Q: What does r2SCAN+U give for LiFeGeO4 (Pnma)?
A: The total magnetic moment is 0.00 μB/formula unit.

Task: estimate the r2SCAN+rVV10 result for BaAs$_2$ (P2$_1$/m, #11).
Answer: total magnetic moment 0.00 μB/formula unit

Q: What does PBE give for CsBi$_2$CuS$_4$ (Cmc2$_1$, #36)?
A: The total magnetic moment is 0.00 μB/formula unit.

Task: estimate the r2SCAN result for Tl$_3$TaSe$_6$ (C2, #5).
Answer: total magnetic moment 0.00 μB/formula unit

Task: estimate the r2SCAN result for TlCoCrSe$_3$ (P2$_1$/m, #11).
Answer: total magnetic moment 0.00 μB/formula unit

Task: estimate the HSE06 result for Mg$_2$RhHfTaO$_8$ (C2, #5).
Answer: total magnetic moment 0.00 μB/formula unit

Task: estimate the HSE06 result for Ba$_2$Sr$_3$Ge$_2$N$_6$ (C2/c, #15).
Answer: total magnetic moment 0.00 μB/formula unit

Q: What does r2SCAN+rVV10 give for InSnCl3 (Cmc21)?
A: The total magnetic moment is 0.00 μB/formula unit.

Q: What does HSE06 give for HfOS (P2$_1$3, #198)?
A: The total magnetic moment is 0.00 μB/formula unit.

Q: What does r2SCAN give for Ga$_2$Te$_3$ (Cc, #9)?
A: The total magnetic moment is 0.00 μB/formula unit.

Task: estimate the r2SCAN result for Cs$_2$OsO$_4$ (I$\bar{4}$2d, #122).
Answer: total magnetic moment 0.00 μB/formula unit

Task: estimate the r2SCAN+rVV10 result for KSnP (P6$_3$mc, #186).
Answer: total magnetic moment 0.00 μB/formula unit

Q: What does rev-vdW-DF2 give for RhCo (P$\bar{6}$m2, #187)?
A: The total magnetic moment is 2.37 μB/formula unit.

Task: estimate the rMGGAC result for Co$_2$ZnSn (Fm$\bar{3}$m, #225) (remark: doubtful: the run may have ended in a false, metastable or unconverged electronic or spin state; other calculations of this phase find no net moment).
Answer: total magnetic moment 1.07 μB/formula unit

Q: What does r2SCAN give for Hg$_3$Zn$_2$Be$_5$Te$_{10}$ (I$\bar{4}$, #82)?
A: The total magnetic moment is 0.00 μB/formula unit.

Q: What does r2SCAN give for Hg$_3$O$_2$Cl$_2$ (I2$_1$3, #199)?
A: The total magnetic moment is 0.00 μB/formula unit.

Task: estimate the r2SCAN result for PtSn$_{11}$O$_{24}$ (Pmmm, #47).
Answer: total magnetic moment 0.00 μB/formula unit

Q: What does r2SCAN+U give for BaNiF$_4$ (Cmc2$_1$, #36) (remark: in its own antiferromagnetic order)?
A: The total magnetic moment is 0.00 μB/formula unit.

Task: estimate the WC result for FeCoSi (P6$_3$/mmc, #194).
Answer: total magnetic moment 2.40 μB/formula unit

Task: estimate the HSE06 result for Fe5Mn2Ni5 (C2/m) (remark: another spin order may be lower).
Answer: total magnetic moment 25.79 μB/formula unit

Task: estimate the r2SCAN+rVV10 result for NaSbBr$_4$ (P2/c, #13).
Answer: total magnetic moment 0.00 μB/formula unit

Q: What does r2SCAN give for Co$_2$Cu (I4/mmm, #139) (remark: another spin order may be lower)?
A: The total magnetic moment is 3.58 μB/formula unit.

Task: estimate the r2SCAN result for Mg2AlTaN4 (Pc).
Answer: total magnetic moment 0.00 μB/formula unit

Task: estimate the PBEsol+SOC result for Ni$_4$Cu$_3$ (R3, #146) (remark: another spin order may be lower).
Answer: total magnetic moment 1.27 μB/formula unit

Task: estimate the r2SCAN result for LuScCoSi$_2$ (C2/m, #12).
Answer: total magnetic moment 0.46 μB/formula unit

Task: estimate the r2SCAN result for W2Ir7Tl (I4/mmm).
Answer: total magnetic moment 0.00 μB/formula unit

Task: estimate the r2SCAN+rVV10 result for SrFeP (P4/nmm, #129).
Answer: total magnetic moment 0.00 μB/formula unit

Q: What does HSE06+D3 give for In$_7$AlSb$_{24}$S$_{48}$ (Cm, #8)?
A: The total magnetic moment is 0.00 μB/formula unit.

Q: What does LDA give for BaLaSi$_4$ (I$\bar{4}$m2, #119)?
A: The total magnetic moment is 0.00 μB/formula unit.

Q: What does r2SCAN give for Zr3VTa6Si8 (P1) (remark: another spin order may be lower)?
A: The total magnetic moment is 1.72 μB/formula unit.

Q: What does HSE06+D3 give for Cr$_3$B$_4$ (Immm, #71) (remark: in its own antiferromagnetic order)?
A: The total magnetic moment is 0.00 μB/formula unit.

Task: estimate the r2SCAN result for CaLa5Sn3 (P63/mcm).
Answer: total magnetic moment 3.44 μB/formula unit